Computed values

[r2SCAN] 6H-perovskite Ba₃TiIr₂O₉: unit cell volume = 402.0 Å³, number of atoms in the cell = 30
[HSE06] barium cyanamide in R3̄m: unit cell volume (hexagonal axes, Z = 3) = 245.3 Å³
[r2SCAN] Sr₅Nb₅O₁₇ in Pnnm: unit cell volume (54 atoms) = 742.0 Å³
[HSE06] Ag4Sn in R-3m: unit cell volume (hexagonal axes) = 291.5 Å³, number of formula units Z = 3
[r2SCAN] CuAl2-type AgIn₂: unit cell volume (12 atoms) = 269.3 Å³, volume per atom = 22.45 Å³
[PBEsol] Ni2InSn2Sb in R-3m: unit cell volume (hexagonal axes, Z = 6) = 713.2 Å³
[r2SCAN] Ca₂ScRuO₆ in P2₁/c: unit cell volume = 236.6 Å³, number of atoms in the cell = 20
[revPBE+D3(BJ)] LaHg₂ in P6/mmm: unit cell volume (Z = 1) = 76.03 Å³
[r2SCAN+rVV10] beryllium pyrophosphate in C2: unit cell volume = 255.6 Å³, number of atoms in the cell = 22
[r2SCAN] CaNbN₂ in R3̄m: unit cell volume (hexagonal axes, 12 atoms) = 145.2 Å³
[PBEsol] MgScZnIn in F4̄3m: unit cell volume (Z = 4) = 311.5 Å³
[r2SCAN] SnSiO₄ in Pmmm: unit cell volume = 120.5 Å³, number of formula units Z = 2
[PBEsol] Sn₂SbTe in P4/mmm: unit cell volume (Z = 1) = 117.5 Å³
[r2SCAN] CeAlCO in R-3m: unit cell volume (hexagonal axes, Z = 6) = 349.9 Å³, volume per atom = 14.58 Å³
[r2SCAN] BaMgAu₂Si₂ in P3̄m1: unit cell volume = 129.7 Å³, number of atoms in the cell = 6
[LDA] InBiSb2Se2Te4 in Pm: unit cell volume = 292.4 Å³, number of atoms in the cell = 10
[PET-OMAD-S (machine-learned potential)] O3-NaScO₂: unit cell volume (hexagonal axes, 12 atoms) = 139.3 Å³, volume per atom = 11.61 Å³
[MACE-MPA-0 (machine-learned potential)] Cr₃NbHf₂N₆ in P3m1: unit cell volume (Z = 1) = 119.3 Å³
[PBEsol] hexagonal close-packed lutetium: unit cell volume = 54.94 Å³, number of atoms in the cell = 2, volume per atom = 27.47 Å³
[MACE-MPA-0 (machine-learned potential)] B1 aluminum nitride: unit cell volume = 66.25 Å³, number of formula units Z = 4
[r2SCAN+D3(BJ)-ATM] 3R-niobium diselenide: unit cell volume (hexagonal axes) = 201.0 Å³, number of formula units Z = 3
[PBEsol] Co₂PtAl₃ in P2/m: unit cell volume (Z = 1) = 74.03 Å³
[SevenNet-0 (machine-learned potential)] GaSc2SbSeTe5 in Pm: unit cell volume = 320.1 Å³, number of atoms in the cell = 10
[r2SCAN] Na3Li2AlSi2O8 in Cmce: unit cell volume (Z = 8) = 1455 Å³